{"compound": "HfZrSe₁₀", "space_group": "Amm2", "method": "SevenNet-l3i5+D3(BJ) (machine-learned potential)", "unit cell volume [Å³]": 612.2, "number of formula units Z": 2}
{"compound": "Au₃Cu₃In₂Sn", "space_group": "P3m1", "method": "DFT (LDA)", "remark": "doubtful: it relaxed to a cell whose proportions differ from the given one's by over 8%", "unit cell volume (9 atoms) [Å³]": 154.4}
{"compound": "Ge₃Sb₂Se₂Te₄", "space_group": "R3m", "method": "optPBE-vdW", "unit cell volume (hexagonal axes, Z = 3) [Å³]": 983.6}
{"compound": "Hf3Ti2Os3", "space_group": "P63/mcm", "method": "DFT (r2SCAN)", "unit cell volume [Å³]": 277.3, "number of atoms in the cell": 16}
{"compound": "B₂NP", "space_group": "P3̄m1", "method": "r2SCAN+rVV10", "unit cell volume (Z = 2) [Å³]": 85.75}
{"compound": "ZrIBr", "space_group": "Cm", "method": "r2SCAN+D3(BJ)-ATM", "unit cell volume [Å³]": 360.9, "number of atoms in the cell": 12}
{"compound": "Ca₂Au₂Zn₁₅", "space_group": "R3̄m", "method": "DFT (r2SCAN)", "unit cell volume (hexagonal axes) [Å³]": 920.5, "number of atoms in the cell": 57}
{"compound": "Pb₂Zn₂SSe₃", "space_group": "Pm", "method": "PET-OMat-S (machine-learned potential)", "unit cell volume [Å³]": 200.3, "number of atoms in the cell": 8, "volume per atom [Å³]": 25.04}
{"compound": "Zr₃Ta₂Ge₃", "space_group": "P6₃/mcm", "method": "DFT (r2SCAN)", "unit cell volume [Å³]": 295.7, "number of formula units Z": 2, "volume per atom [Å³]": 18.48}
{"compound": "SrAu₂", "space_group": "Fd3̄m", "method": "DFT (r2SCAN)", "unit cell volume (24 atoms) [Å³]": 552.2}
{"compound": "HfPdAgSn", "space_group": "F4̄3m", "method": "hybrid DFT (HSE06)", "unit cell volume (Z = 4) [Å³]": 295.2}
{"compound": "TiMn3Co4", "space_group": "Im-3m", "method": "DFT (r2SCAN)", "unit cell volume [Å³]": 191.7, "number of formula units Z": 2}
{"compound": "LuAuTe₂", "space_group": "P3m1", "method": "DFT (r2SCAN)", "unit cell volume (4 atoms) [Å³]": 120.4}
{"compound": "SmNi₄Cd", "space_group": "F4̄3m", "method": "DFT-PBEsol", "unit cell volume (Z = 4) [Å³]": 338.9}
{"compound": "ZrTiGeSi₃", "space_group": "C2", "method": "PET-OMat-S (machine-learned potential)", "unit cell volume [Å³]": 192.0, "number of formula units Z": 2}
{"compound": "HfPtSSe₃", "space_group": "P3m1", "method": "optB88-vdW", "unit cell volume (6 atoms) [Å³]": 139.7, "volume per atom [Å³]": 23.28}
{"compound": "Y2TaReB8", "space_group": "Pmc21", "method": "DFT (r2SCAN)", "unit cell volume [Å³]": 255.4, "number of atoms in the cell": 24, "volume per atom [Å³]": 10.64}
{"compound": "In5NP3As", "space_group": "Imm2", "method": "DFT-PBEsol", "unit cell volume [Å³]": 471.1, "number of formula units Z": 2, "volume per atom [Å³]": 23.55}
{"compound": "Ag₂Sn₃Se₈", "space_group": "C2/m", "method": "PET-MAD-S 1.6 (machine-learned potential)", "unit cell volume [Å³]": 685.6, "number of atoms in the cell": 26}
{"compound": "LaIrZn", "space_group": "P6̄m2", "method": "r2SCAN+D3(BJ)-ATM+SOC", "unit cell volume [Å³]": 65.22, "number of formula units Z": 1}
{"compound": "Cs₃LiPb₄", "space_group": "Pmmn", "method": "DFT (r2SCAN)", "unit cell volume [Å³]": 747.5, "number of atoms in the cell": 16}
{"compound": "Cu₄SSeTe₂", "space_group": "P3m1", "method": "DFT-PBE", "unit cell volume [Å³]": 176.8, "number of atoms in the cell": 8}
{"compound": "Sr₃PbO₄", "space_group": "Amm2", "method": "vdW-DF2", "unit cell volume (Z = 2) [Å³]": 298.0}
{"compound": "α-lead dioxide", "space_group": "Pbcn", "method": "hybrid DFT (HSE06)", "unit cell volume [Å³]": 162.0, "number of atoms in the cell": 12}
{"compound": "gallium arsenide", "method": "GFN1-xTB (tight binding)", "unit cell volume [Å³]": 192.8, "number of atoms in the cell": 8}
{"compound": "ReFeNi₂", "space_group": "P1̄", "method": "DFT (r2SCAN)", "unit cell volume (Z = 20) [Å³]": 951.2, "volume per atom [Å³]": 11.89}
{"compound": "Ta3Nb3Sn2", "space_group": "R32", "method": "DFT (r2SCAN)", "unit cell volume (hexagonal axes, 24 atoms) [Å³]": 446.4}
{"compound": "CePt2", "space_group": "Fd-3m", "method": "DFT (r2SCAN)", "unit cell volume (24 atoms) [Å³]": 467.5}
{"compound": "zinc silicon nitride", "space_group": "R3m", "method": "DFT-PBE", "unit cell volume (hexagonal axes) [Å³]": 129.4, "number of atoms in the cell": 12}
{"compound": "RuGe", "space_group": "Pm3̄m", "method": "DFT (r2SCAN)", "unit cell volume (2 atoms) [Å³]": 27.28}
{"compound": "La₂TiZnAs₂O₂", "space_group": "P4̄m2", "method": "vdW-DF-cx", "unit cell volume (Z = 1) [Å³]": 151.0}
{"compound": "zinc-blende SiGe", "method": "PW91", "unit cell volume [Å³]": 177.0, "number of formula units Z": 4}